First-principles data

[PBEsol+DMFT] Ruddlesden–Popper Sr3V2O7: linear specific heat coefficient γ = 18.76 mJ/(mol K²)
[PBEsol+DMFT] Nb1 Ta3 W2 (P4/mmm): linear specific heat coefficient γ = 14.202 mJ/(mol K²)